| Compound | Space group | Functional | Result |
|---|---|---|---|
| C14H8Br2O2 | P2_12_12 | r2SCAN+rVV10 | conduction-band density-of-states effective mass 6.3 m0; effective conduction band density of states (300 K) 4e+20 cm^-3; gap to the next-higher conduction band 0.00 eV; effective mass of holes 17 m0; valence band DOS mass 9.6 m0; effective DOS N_v (T = 300 K) 7.4e+20 cm^-3 |
| C4H8AsOPS2 | P-1 | HSE06 | calculated band gap E_g 4.2 eV |
| (11-1)-oriented La4O4NF surface | P2/m | r²SCAN | surface ionization potential (semilocal DFT) 3.59 eV; surface electron affinity χ from a semilocal functional 1.25 eV |
| Na2SrU2O7 | I4/mmm | HSE06 | size of the largest magnetic moment inside any uranium atomic sphere 0.85 μ_B |
| MoCo2Ir | Cmcm | r²SCAN | product of resistivity and electron mean free path along the least favourable axis 21.3 ×10⁻¹⁶ Ω m² |
| In15SnO24 | C2 | r²SCAN | elastic stiffness C44 63.7 GPa; elastic stiffness C55 62.2 GPa; elastic stiffness C66 62.0 GPa; elastic stiffness C15 -0.3 GPa; elastic stiffness C25 -0.3 GPa; elastic stiffness C35 -0.1 GPa |
| NaYb2OsO6 | Pmn2_1 | r²SCAN | net magnetic moment μ 0.1 Bohr magnetons per atom |
| BaCaTa2O7 | Immm | r²SCAN | formation enthalpy -3.3 eV/atom |